Simulation summary

LiZrIrSn (F$\bar{4}$3m) / PBEsol / unit cell volume 264.3 Å³ / number of formula units Z 4 / volume per atom 16.52 Å³
BaY$_4$In$_5$ (P4/mmm) / PET-MAD-S 1.6 (machine-learned potential) / unit cell volume (10 atoms) 285.6 Å³ / volume per atom 28.56 Å³